DFT results

According to r²SCAN+rVV10, NbMoMn₃P₅ (space group P6̄m2) has a volume of the unit cell of 282.0 Å³, a number of formula units Z of 2 and a volume per atom of 14.10 Å³. According to SevenNet-l3i5 (machine-learned potential), MoAs (space group P6̄m2) has a volume of the unit cell (Z = 1) of 32.89 Å³. According to r²SCAN, Sr₂ZrTiO₆ (space group P4mm) has a volume of the unit cell of 131.9 Å³, a number of atoms in the cell of 10 and a volume per atom of 13.19 Å³. According to AM05, LiCu₃ (space group I4/mmm) has a volume of the unit cell of 90.50 Å³ and a number of formula units Z of 2. According to PET-OMat-S (machine-learned potential), MnPtTe₂ (space group Imm2) has a volume of the unit cell of 357.0 Å³ and a number of formula units Z of 4. At the r²SCAN level, Ca₂H₃PO₆ (space group P6̄2m) shows a volume of the unit cell of 124.9 Å³, a number of formula units Z of 1 and a volume per atom of 10.41 Å³. According to r²SCAN+rVV10, CaIn₂Bi (space group P4/mmm) has a volume of the unit cell of 109.8 Å³ and a number of atoms in the cell of 4. At the HSE level, L12 AuCu₃ shows a volume of the unit cell of 53.68 Å³ and a number of atoms in the cell of 4. According to r²SCAN, MgFeCu₂ (space group Cm) has a volume of the unit cell of 2189 Å³ and a number of formula units Z of 40. At the BLYP level, Cs₂AgBiBr₆ (space group Fm3̄m) shows a volume of the unit cell of 1631 Å³ and a number of atoms in the cell of 40. According to r²SCAN, alpha-Li₃BN₂ has a volume of the unit cell of 111.2 Å³ and a number of formula units Z of 2. According to r²SCAN, MoW₂O₉ (space group Cmmm) has a volume of the unit cell of 357.9 Å³, a number of formula units Z of 2 and a volume per atom of 14.91 Å³.